La2CoMn6Rh7O24 in R-3, #148 | HSE06 hybrid DFT | density 7.11 g/cm³ | ΔE vs. competing phases 17 meV atom⁻¹